Calculations on SiGeC2 in P-4m2 with GFN1-xTB (tight binding) yield a volume of 11.8 Å³/atom.
Calculations on the Ca2V2O7(101)/ferroelectric orthorhombic HfO2(100) interface with r2SCAN+rVV10 yield a work of separation of 1.16 J/m², a shortest distance across of 2.00 Å and an interface dipole of -0.894 eV.